Computed values

* (01-12) Mn7F16 surface (space group R-3): r²SCAN γ_surf 0.5 J/m²
* (11-20) Ni4ZnGa6Ge2 surface (space group R-3m), ISPIN = 1: r²SCAN γ_surf 1.0 J/m²
* (010) LiCuFeSnS4 surface (space group Pc): r²SCAN γ_surf 0.4 J/m²
* (010) SrLaAu3 surface (space group Cmcm): r²SCAN γ_surf 0.7 J/m²
* (120) BeAl3As3Te surface (space group Pmn21): r²SCAN γ_surf 0.5 J/m²
* (001) Ir2RhAl8 surface (space group Immm), 17.1 Å thin film: GGA-PBEsol γ_surf 1.9 J/m²
* (210) CsCl-type HfRu surface: r2SCAN+rVV10 γ_surf 3.1 J/m²
* (100) La4Bi3 surface (space group I-43d), outermost layer half a plane of Bi, subsurface 2 La: r2SCAN+rVV10 γ_surf 1.0 J/m²